DFT results

Ge₂ON₂ (Cc, No. 9) by r2SCAN => energy separation between the two highest valence bands 0.29 eV
YNiSiN (P4/nmm, No. 129) by PET-OMAD-S (machine-learned potential) => cell volume per atom 13.3 A^3/atom
Ba₄PtGa₄ (P4₂/nmc, No. 137) by r2SCAN => Fermi-level DOS including spin-orbit effects 0.25 per eV per atom
Hf₄C₂AsSe (P6̄m2, No. 187), -1.5% equibiaxial strain in (0001) by TPSS => density of states N(E) averaged over approximately EF ± 0.2 eV 0.296 states/eV per atom
HfCuSn₂ (P4/nmm, No. 129) by r2SCAN => ε2^inter(0.5 eV) 50, ε2^inter(0.75 eV) 32, ε2^inter(1 eV) 28, ε2^inter(1.25 eV) 24, ε2^inter(1.5 eV) 24, ε2^inter(2 eV) 25
YbNiC₂ (Amm2, No. 38), point defect V_C×, 32-atom simulation cell, with respect to the elemental phases by LDA (remark: doubtful: it includes the strain energy of another functional's geometry) => E_f 2.06 eV
Cd2ZrF8 (I-42m) by r2SCAN => cell volume per atom 13.4 A^3/atom
CaAuIn (Pnma, No. 62), (100) facet, 14.6 Å thick film by WC => WF 2.17 eV
Ta₂Nb₅Ni₆ (R3̄m, No. 166) by r2SCAN => CIELAB lightness 81, CIE 1976 a* coordinate -1, b* value 0.00, colour coordinate C* (CIELAB) 1
TlAuPaTe₃ (P2₁/m, No. 11) by r²SCAN+rVV10 => E_hull 27 meV per atom, cohesive energy per atom 4.06 eV/atom, D_calc 8.56 g/cm³, formation enthalpy with spin-orbit coupling -0.592 eV/atom
Rb₆PbCl₈ (R3̄, No. 148) by HSE06 => calculated band gap 5.47 eV
Hf2Al2C (R-3m) by rMS-RPBEl => density of states N(E) averaged over approximately EF ± 0.2 eV 0.497 states/eV per atom